First-principles data

crystal; space group; case; functional; formation energy (charge +1, Fermi level at VBM) [eV]; formation energy (charge -1, Fermi level at VBM) [eV]
MgAgAsO4; #82; point defect H_i, reservoirs: phases into which the host would decompose; r2SCAN with HSE06 band edges; -0.61; 4.40